Janus SnSSe [P3m1] / SevenNet-0+D3(BJ) (machine-learned potential) / unit cell volume (Z = 1): 69.70 Å³
tetragonal Ta2Se [P4/nmm] / r2SCAN+D3(BJ) / cell volume (Z = 2): 112.3 Å³
tetragonal NbW2CrN2 [P4mm] / SevenNet-l3i5 (machine-learned potential) / unit cell volume (Z = 1): 72.09 Å³ / volume per atom: 12.01 Å³
tetragonal AuInTe2 [I-42m] / PBEsol / unit cell volume: 528.2 Å³ / number of formula units Z: 4